Simulation summary

LiMgBN2(1 0 0) (space group I-4m2, no. 119) (thickness t = 11.3 Å) was studied in rMS-RPBEl, where its surface ionization energy equals 4.62 eV.
The (40-1) surface of Bi2Se3 (space group C2/m) (ending in Se over Bi, Se, Bi and Se, from the bulk band edges) was studied in HSE06 hybrid DFT, where its surface ionization energy equals 5.34 eV.
The (011) surface of C16H14FeN6S4 (space group P-1) (ending in S over C, H, HS, H, N, C, C2H, H, N and C4H, from the bulk band edges) was studied in HSE06 hybrid DFT, where its surface ionization energy equals 5.80 eV.
iridium diphosphide(1 0 0) (space group P2_1/c, no. 14) (terminated by P over Ir, from the bulk band edges) was studied in HSE06 hybrid DFT, where its surface ionization energy equals 5.60 eV.
Within HSE06 hybrid DFT, perovskite barium zirconium sulfide(1 0 0) (terminated by 2 S over Ba, from the bulk band edges) is found to have a surface ionization energy of 6.73 eV.
Ag2P2O7(0 0 1) (space group C2/m, no. 12) (terminated by half a plane of Ag over 2 O, from the bulk band edges) was studied in HSE06 hybrid DFT, where its surface ionization energy equals 8.21 eV.
CdBe4Te5(1110) (space group I-4m2, no. 119) (terminated by Te over CdBe4Te3, from the bulk band edges) was studied in HSE06 hybrid DFT, where its surface ionization energy equals 5.42 eV.
wurtz-kesterite copper zinc silicon sulfide(0 1 0) was studied in r2SCAN+rVV10, where its surface ionization energy equals 5.27 eV.
Within r2SCAN meta-GGA, Ca3In2Ge3O12 garnet(1 1 0) is found to have a surface ionization energy of 5.81 eV.
Within r2SCAN+rVV10, zinc-blende GeSi(2 1 0) is found to have a surface ionization energy of 4.86 eV.
orthorhombic magnesium germanium nitride(1 0 0) (space group Pna2_1, no. 33) (terminated by N over MgGeN, from the bulk band edges) was studied in HSE06 hybrid DFT, where its surface ionization energy equals 6.29 eV.
Eu2CN2Cl2(0 1 0) (space group C2/m, no. 12) (thickness t = 10.3 Å) was studied in HSE12, where its surface ionization energy equals 4.27 eV.
Within HISS+SOC, cesium tribromide(0 1 0) (space group Pnma, no. 62) (thickness t = 13.1 Å) is found to have a surface ionization energy of 7.17 eV.
The (1 0 0) surface of AgTeO2(NO3) (space group Pbcn, no. 60) (terminated by O over O and AgTeON, from the bulk band edges) was studied in HSE06 hybrid DFT, where its surface ionization energy equals 7.63 eV.
The (101) surface of TiO(SO4)·H2O (space group P212121) (ending in half a plane of O over 2 O and O, from the bulk band edges) was studied in HSE06 hybrid DFT, where its surface ionization energy equals 9.03 eV.
The (010) surface of InGa2Al2P5 (space group Cm) (5.9 Å film) was studied in HISS, where its surface ionization energy equals 6.25 eV.
Within r2SCAN meta-GGA, LaInTeO6(10-12) (space group P-31c, no. 163) (terminated by O over 2 O, from the bulk band edges) is found to have a surface ionization energy of 7.32 eV.
The (110) surface of MgCN2 (space group I-42d) (12.6 Å film) was studied in DFT (PBEsol) (remark: doubtful: the cells may differ in a second way, such as a distortion that only some of them made, so their differences needn't come from the stated change), where its surface ionization energy equals 6.36 eV.
Within r2SCAN meta-GGA, the (0001) surface of BaZr4(PO4)6 (space group R-3) (ending in Zr over 3 O, from the bulk band edges) is found to have a surface ionization energy of 8.62 eV.
Within r2SCAN+rVV10, RbLuCdTe3(0 1 0) (space group Cmcm, no. 63) is found to have a surface ionization energy of 3.18 eV.
SrSnS3(11-20) (space group R-3, no. 148) (thickness t = 10.2 Å) was studied in DFT (PBEsol), where its surface ionization energy equals 5.86 eV.
The (20-1) surface of Ag2In2Se3S (space group C2) (ending in Se over In, Se and In, from the bulk band edges) was studied in HSE06 hybrid DFT, where its surface ionization energy equals 6.13 eV.
Within r2SCAN meta-GGA, the (100) surface of rock-salt RbF (space group Fm-3m) is found to have a surface ionization energy of 6.04 eV.
InSeF(1 0 0) (space group C2/m, no. 12) (terminated by Se over F, from the bulk band edges) was studied in HSE06 hybrid DFT, where its surface ionization energy equals 6.46 eV.